With r2SCAN+SOC, we obtain for LuCu2Si2 (I4/mmm) a unit-cell volume of 150.0 Å³ and a number of atoms in the cell of 10.
Calculations on Lu4Ti3O12 (R-3) with SevenNet-0+D3(BJ) (machine-learned potential) yield a unit cell volume (hexagonal axes, Z = 3) of 623.8 Å³ and a volume per atom of 10.94 Å³.